Computed values

Cs4O4Rh (C2/m, monoclinic)
functional: vdW-DF-cx
cell volume V: 419.8 Å³
number of atoms in the cell: 18

In4AlP2As3 (Cm)
functional: PET-OMAD-S (machine-learned potential)
cell volume V: 518.3 Å³
number of atoms in the cell: 20

MgPd2Ti (Fm-3m, cubic)
functional: DFT-r2SCAN
cell volume V: 250.2 Å³
number of formula units Z: 4

TaO2F (tantalum dioxide fluoride) (P3121, trigonal)
functional: DFT-r2SCAN
cell volume V (Z = 3): 179.6 Å³

Al5As6Ga (Pmm2, orthorhombic)
functional: SevenNet-l3i5 (machine-learned potential)
cell volume V: 284.0 Å³
number of formula units Z: 1
volume per atom: 23.66 Å³

Si2Ta3Zr (Fmm2, orthorhombic)
functional: MACE-MPA-0 (machine-learned potential)
cell volume V (Z = 4): 405.9 Å³
volume per atom: 16.91 Å³

AgBiCu2F8 (I-4, tetragonal)
functional: PET-MAD-S 1.6 (machine-learned potential)
cell volume V (Z = 2): 321.5 Å³

O6SbSrV (P1, triclinic)
functional: DFT-r2SCAN
cell volume V (Z = 1): 125.2 Å³